Computed values

In3AsS3 (No. 8)
functional: DFT-HSE06
cell volume (14 atoms): 398.3 Å³

LiAgAl2Se4 (No. 121)
functional: PET-OMat-S (machine-learned potential)
cell volume (16 atoms): 388.3 Å³

Hf3TiNi2Si4 (No. 38)
functional: MACE-MPA-0 (machine-learned potential)
cell volume: 303.0 Å³
number of atoms in the cell: 20
volume per atom: 15.15 Å³

RbCr5Te8 (No. 12)
functional: DFT-r2SCAN
cell volume (Z = 2): 780.1 Å³